Computed values

hexagonal CoIr₅ intermetallic (No. 189); DFT-r2SCAN; mean Bader charge (Co): 0.58 e; mean Bader charge (Ir): -0.12 e